Simulation summary

At the r2SCAN level, hexagonal Ir₃Sr₅O₁₂ (P6̄2m, #189) shows a ΔH_f of -2.1 eV/atom.

At the r2SCAN level, monoclinic TiSi₂O₆ (C2, #5) shows a ΔH_f of -3.1 eV/atom.

At the PBEsol level, Sc3Ag2Cu (P-3m1) shows a ΔH_f of -0.3 eV/atom.

According to r2SCAN+U, BiCrGeO5 (P-1) has a ΔH_f of -1.9 eV/atom.

According to r2SCAN+rVV10, trigonal Ac₃La₂N₄ (P3̄m1, #164) has a ΔH_f of -1.3 eV/atom.

According to r2SCAN+U, trigonal UCaRbBr₆ (P3̄1c, #163) has a ΔH_f of -2.0 eV/atom.

At the r2SCAN level, cubic Pd₄SrGe₁₂ (Im3̄, #204) shows a ΔH_f of -0.2 eV/atom.

According to r2SCAN, YNi2As2 (I4/mmm) has a ΔH_f of -0.8 eV/atom.

According to PBEsol+D3(BJ), tetragonal GaAu₃Sr (I4mm, #107) (remark: doubtful: it includes the strain energy of another functional's geometry) has a ΔH_f of -0.5 eV/atom.

At the LDA level, tetragonal AuRhCa₂N (P4/mmm, #123) shows a ΔH_f of -0.9 eV/atom.

At the HSE06 level, tetragonal AgZnTa (P4/nmm, #129) (remark: doubtful: it includes the strain energy of another functional's geometry) shows a ΔH_f of 0.0 eV/atom.

At the r2SCAN level, tetragonal Zn₄Mg₈Y (I4/mmm, #139) shows a ΔH_f of -0.1 eV/atom.

According to PBEsol, cubic CuNaS (F4̄3m, #216) has a ΔH_f of -0.4 eV/atom.

According to r2SCAN, orthorhombic Pt₇IrTi₈Ge₈ (Imm2, #44) has a ΔH_f of -0.8 eV/atom.

At the TM level, cubic Ga₆Ca₄O₁₃ (I4̄3m, #217) shows a ΔH_f of -2.3 eV/atom.

At the r2SCAN+SOC level, tetragonal Zr₂TaCN₂ (I4mm, #107) shows a ΔH_f of -1.4 eV/atom.

At the r2SCAN-L level, hexagonal Al₂Np (P6/mmm, #191) (remark: doubtful: it includes the strain energy of another functional's geometry) shows a ΔH_f of -0.3 eV/atom.

At the r2SCAN level, cubic TiNpK₂O₆ (Fm3̄m, #225) shows a ΔH_f of -2.9 eV/atom.

According to r2SCAN, rhombohedral InCuNiSr (R3m, #160) has a ΔH_f of -0.2 eV/atom.

According to LDA, hexagonal mercuric sulfide (P6₃/mmc, #194) has a ΔH_f of -0.2 eV/atom. When HgS (red, P3121) is measured, the formation enthalpy is -13.9 kcal/mol, or -0.3014 eV/atom (298 K).

At the r2SCAN level, trigonal RuTa₂ (P3̄m1, #164) shows a ΔH_f of -0.3 eV/atom.

At the r2SCAN+U level, trigonal Ni₂AgCl₆ (P3̄1m, #162) shows a ΔH_f of -0.8 eV/atom.

At the r2SCAN+U level, monoclinic NiCu₂F₉ (C2, #5) shows a ΔH_f of -1.7 eV/atom.

At the r2SCAN+SOC level, hexagonal SnGaTi₄ (P6̄m2, #187) shows a ΔH_f of -0.4 eV/atom.

According to r2SCAN, monoclinic PuSc₂Ag₂S₆ (C2/m, #12) has a ΔH_f of -1.5 eV/atom.

According to r2SCAN, orthorhombic AuRb₃H₄ (Pmmn, #59) has a ΔH_f of -0.2 eV/atom.

At the LDA level, trigonal PtSnTi₂S₈ (P3m1, #156) (remark: doubtful: it includes the strain energy of another functional's geometry) shows a ΔH_f of -1.0 eV/atom.

At the r2SCAN level, La8FeRh2 (C2/m) shows a ΔH_f of -0.2 eV/atom.

According to r2SCAN, hexagonal Pt₄PdLa (P6̄m2, #187) has a ΔH_f of -0.8 eV/atom.

According to r2SCAN, Cs3Au3Bi2 (Cmce) has a ΔH_f of -0.5 eV/atom.